At the HSE06 level, L12 PtPd3 shows a unit cell volume of 59.65 Å³ and a number of formula units Z of 1.